Formula & Space group & System & Functional & Remark & Result \\
\hline
rhombohedral Hg2SnPb2Te5 & R3m, No. 160 & - & AM05 & - & electronic density of states near the Fermi level (within about 0.2 eV) 0.208 states/eV per atom \\
monoclinic Sn3Cs2Br8 & C2/m, No. 12 & - & r2SCAN+rVV10 & - & cesium 5p occupation number per atom 6.0; normalized first moment of the occupied Cs 5p projected density of states about the VBM -7.61 eV; tin 5s occupation number per atom 1.9; normalized first moment of the occupied Sn 5s projected density of states about the VBM -4.97 eV; tin 5p occupation number per atom 1.5; bromine 4p occupation number per atom 5.5 \\
rhombohedral ZnLiSeCl & R3m, No. 160 & - & DFT (PBEsol) & - & static k value 7.2 \\
monoclinic GaZn2Ni2 & C2/m, No. 12 & - & r2SCAN meta-GGA & - & average QTAIM atomic volume of Ni 12.4 Å³; average QTAIM atomic volume of Zn 11.8 Å³; average QTAIM atomic volume of Ga 12.5 Å³ \\
monoclinic ordered La3SiTe1.5Se0.5 & C2/m, No. 12 & - & r2SCAN+rVV10 & - & E_form -1.63 eV/atom \\
RbCuGa2Cl8 & P-3 & - & HSE06 hybrid DFT & - & theoretical bandgap 3.63 eV \\
triclinic C12H13NO6 & P-1, No. 2 & - & r2SCAN+rVV10 & - & valence-band hole effective mass at an angle of 2° to c 5.4 m0; mh* at 7° from [1−10] 14 m0; mh* at 24° from [110] 29 m0 \\
rhombohedral InY4N5 & R-3m, No. 166 & - & r2SCAN+rVV10 & - & magnetization M 0.00 μB per atom \\
monoclinic Ag9Zr & C2/m, No. 12 & - & r2SCAN meta-GGA & - & EFG tensor eigenvalue Vzz for Zr -4.70 ×10²¹ V/m²; asymmetry parameter η of the Zr EFG tensor 0.83; Zr quadrupolar coupling constant CQ (absolute value) 20.0 MHz; highest zero-field quadrupole resonance frequency of the Zr nuclei 5.44 MHz \\
orthorhombic Zr3CBi & Cmcm, No. 63 & - & DFT (PBEsol) & - & average volume per atom 19.0 A^3/atom \\
orthorhombic Ag2ZrSe2O6F2 & Cmce, No. 64 & aluminum dopant on a zirconium site & r2SCAN with HSE06 band edges & further charges may be stable & zero-phonon line (ZPL) for electron capture at q = 0 2.58 eV; Franck–Condon shift for electron capture at charge 0 0.89 eV; mean phonon energy of the q → q − 1 electron-capture transition with q = 0 52 meV; configuration-coordinate crossing-point barrier for electron capture by the 0 charge state 0.81 eV; peak emission energy Eem for electron capture at charge 0 (if radiative) 1.69 eV; emission bandwidth at 300 K for electron capture by a center of charge 0 0.58 eV \\
tetragonal Ni2ThB2C & I4/mmm, No. 139 & - & r2SCAN meta-GGA & - & interband imaginary permittivity ε″ at 0.5 eV 17; interband imaginary permittivity ε″ at 0.75 eV 11; interband imaginary permittivity ε″ at 1 eV 8.6; interband imaginary permittivity ε″ at 1.25 eV 11; interband imaginary permittivity ε″ at 1.5 eV 22; interband imaginary permittivity ε″ at 2 eV 22 \\
orthorhombic Al2MnTi8 & Immm, No. 71 & - & r2SCAN meta-GGA & - & K0 111 GPa \\
tetragonal MgAg2GeTe4 & I-4, No. 82 & - & HSE06 hybrid DFT & - & E_form -0.38 eV/atom \\
triclinic Mo3O16P3 & P-1, No. 2 & - & r2SCAN+U & - & electron DOS mass mde 9.2 m0; effective DOS Nc (T = 300 K) 7e+20 cm^-3; CB1–CB2 separation within the CBM spin channel 0.16 eV; E_CBM(opposite spin) − E_CBM 0.08 eV; hole effective mass 4.5 m0; m*_DOS,h 3.0 m0 \\
orthorhombic Au3BaSb & Cmcm, No. 63 & - & r2SCAN meta-GGA & - & average volume per atom 25.6 A^3/atom \\
Cu3Au-type Ir3Ta & - & rhodium dopant on an iridium site, on 1 of 24 sublattice sites & r2SCAN meta-GGA & - & a-axis lattice constant 3.897 Å; average distance from the dopant site to its 12 nearest neighbors 2.754 Å; atomic volume change ΔΩ/Ω0 -0.104 % \\
OsO2 on Si(100) & - & - & r2SCAN with HSE06 band edges & this method failed its lab check & Ec − EF at the interface 0.49 eV; EF − Ev at the interface 0.62 eV \\
monoclinic Mo4Y2Si3C3 & C2/c, No. 15 & - & r2SCAN meta-GGA & - & average partial charge on yttrium by Bader partitioning 1.65 e; average partial charge on molybdenum by Bader partitioning 0.88 e; average partial charge on silicon by Bader partitioning -0.72 e; average partial charge on carbon by Bader partitioning -1.55 e \\
trigonal V2PdSrO8 & P-3m1, No. 164 & - & HSE06 hybrid DFT & - & theoretical bandgap 3.22 eV \\
Sr2MgBr6 & P21/c & - & r2SCAN+rVV10 & - & average partial charge on strontium by Bader partitioning 1.61 e; average partial charge on magnesium by Bader partitioning 1.71 e; average partial charge on bromine by Bader partitioning -0.82 e \\
tetragonal Ga4Ir5Co & P4/mmm, No. 123 & - & r2SCAN meta-GGA & - & average interband dielectric loss factor ε″ over the 800–2500 nm band 28 \\
rhombohedral AlCo3Mg2S8 & R-3m, No. 166 & - & r2SCAN meta-GGA & - & E_form -0.92 eV/atom \\
orthorhombic Ta3NaN5 & Cmcm, No. 63 & (100) surface & r2SCAN meta-GGA & - & electron work function 2.59 eV \\
monoclinic Bi3Se2S2Cl & C2/m, No. 12 & - & r2SCAN+rVV10 shifted to the HSE06 gap & - & refractive index n (λ → ∞) 3.63; optical permittivity ε_opt 13.1; refractive index n (λ = 589 nm) 4.30; optical birefringence (λ → ∞) 0.199; birefringence at a wavelength of 589 nm 0.641; optical absorption edge at 1 μm⁻¹ (direct transitions only) 1.46 eV \\
orthorhombic Pt2Hf & Fmmm, No. 69 & - & TM & - & electronic density of states near the Fermi level (within about 0.4 eV) 0.622 states/eV per atom \\
tetragonal Ca4GeS5 & I4, No. 79 & - & r2SCAN meta-GGA & - & NLO coefficient d_powder 11.2 pm/V; max. d_SHG (all polarizations parallel) 20.3 pm/V; Miller's delta 0.110 pm/V \\
orthorhombic ZnFe4 & Fmmm, No. 69 & - & r2SCAN with spin–orbit coupling & - & spin magnetization 2.05 T \\
Sr2Mg2SiGe & Pmc21 & - & mBJ & - & conduction-band effective mass 0.42 m0 \\
Ba2MgZn3In4 & P-4m2 & - & r2SCAN meta-GGA & - & real part of the relative permittivity at 633 nm -2.6; ε″(633 nm) 19 \\
amorphous Hf58Zr28La14 oxynitride with 44% N & - & - & r2SCAN with HSE06's shift & a learned potential made the glass & theoretical Tauc gap energy ET 3.140 eV; n(633 nm) 2.452 \\
cubic Cr5GaSe8 & F-43m, No. 216 & - & r2SCAN meta-GGA & - & average partial charge on gallium by Bader partitioning 1.08 e; average partial charge on chromium by Bader partitioning 1.20 e; average partial charge on selenium by Bader partitioning -0.89 e \\